DFT results

LuScAu2O6 [P2/m] by PET-MAD-S 1.6 (machine-learned potential) => lowest optical phonon frequency at Γ (imaginary shown as negative) 54.82 cm⁻¹